With r²SCAN, we obtain for MgSc$_3$N (C2/m, #12) a shear modulus of 40.6 GPa, a Young's modulus of 103 GPa, a Poisson ratio of 0.27, a density of 3.03 g/cm³, a hydrostatic bulk modulus of 74.0 GPa and a universal anisotropy index of 2.8.